Calculations on Ru<sub>4</sub>VSc<sub>3</sub> in P4/mmm with SevenNet-0 (machine-learned potential) yield a lowest q = 0 optical phonon frequency ν<sub>opt</sub> (minus sign if imaginary) of 56.89 1/cm. With hybrid DFT (HSE06), we obtain for V<sub>3</sub>Se in Pm-3n a lowest q = 0 optical phonon frequency ν<sub>opt</sub> (minus sign if imaginary) of 157.5 1/cm. Calculations on MnCd<sub>2</sub>O<sub>3</sub> in P6<sub>3</sub>mc with DFT-PBEsol (remark: not the ground state) yield a lowest q = 0 optical phonon frequency ν<sub>opt</sub> (minus sign if imaginary) of 25.63 1/cm. With DFT-PBEsol, we obtain for CdZn3S4 in R3m (at 0.5 GPa) a lowest q = 0 optical phonon frequency ν<sub>opt</sub> (minus sign if imaginary) of 40.86 1/cm.